First-principles data

Task: estimate the r²SCAN result for a (10-13)-oriented Sr3(BO3)As surface (space group P63/mmc, no. 194) (terminated by a half-occupied layer of As over SrO3, from the bulk band edges).
Answer: valence band maximum below the vacuum level 4.03 eV

Q: What does HSE06 give for a (001)-oriented LaErS3 surface (space group P21/m, no. 11) (terminated by La over S, from the bulk band edges) (remark: 4f levels left out)?
A: The valence band maximum below the vacuum level is 5.04 eV.

Q: What does HSE06 give for a (120)-oriented ZnAlON surface (space group Pca21, no. 29) (terminated by ZnAlON over ZnAlON, from the bulk band edges)?
A: The valence band maximum below the vacuum level is 6.70 eV.

Q: What does r²SCAN give for a (0001)-oriented rhombohedral AgBiSe2 surface (space group R-3m, no. 166) (terminated by a half-occupied layer of Ag over Se, from the bulk band edges)?
A: The valence band maximum below the vacuum level is 4.79 eV.

Task: estimate the r²SCAN+U result for a (100)-oriented MnCrF4 surface (space group P21/c, no. 14) (terminated by F over Mn, from the bulk band edges).
Answer: valence band maximum below the vacuum level 4.55 eV

Task: estimate the r²SCAN+rVV10 result for the (1110) surface of MgHg4Te5 (space group I-4m2) (ending in MgHg4Te5 over MgHg4Te5, from the bulk band edges).
Answer: valence band maximum below the vacuum level 5.19 eV

Task: estimate the r²SCAN+rVV10 result for a (02-21)-oriented surface of Cu-MOF-74 (C8H2Cu2O6) (terminated by O over 2 O (out of HCO2), HC (out of HCO2) and Cu, from the bulk band edges).
Answer: valence band maximum below the vacuum level 6.41 eV

Q: What does HSE06 give for a (001)-oriented SrAl2O4 surface (space group C2, no. 5) (terminated by Al over O, from the bulk band edges)?
A: The valence band maximum below the vacuum level is 7.63 eV.